1. calcium tantalum niobium oxide (CaTaNb2O8) (space group #65): r²SCAN density of states at the Fermi level with spin-orbit coupling 0.03 per eV per atom, atomisation energy per atom including spin-orbit effects 6.77 eV atom⁻¹
2. 15R-silicon carbide: r²SCAN specific heat capacity at 300 K 0.671 kJ/(kg K)
3. ScGaO3 (space group P63cm): r²SCAN lattice thermal conductivity along the most conductive direction at 300 K (BTE, r2SCAN) 13.27 W m⁻¹ K⁻¹
4. niobium oxide (Nb4O5) (space group #137): r²SCAN net magnetization 0.00 μ_B/atom
5. intermetallic MnGa2 (space group #123): r²SCAN average Bader volume per Mn atom 12.5 Å3, average Bader volume per Ga atom 18.2 Å3
6. barium dysprosium telluride (BaDy2Te4) (space group #62): r2SCAN+rVV10 formation enthalpy -1.84 eV atom⁻¹
7. Zr4CuN2 (space group Cmcm): r²SCAN partial DOS of Zr 4d states at EF per eV and Zr atom 0.54, partial DOS of Cu 3d states at EF per eV and Cu atom 0.14, partial DOS of N 2p states at EF per eV and N atom 0.085
8. FeKCs2F6 double perovskite, (1 1 0) surface plane, 2 F termination above Cs2KFeF2: r2SCAN+U occupied surface-state energy referenced to the valence band top 0.61 eV, half the trace of the surface stress tensor (tensile positive) 0.1 N/m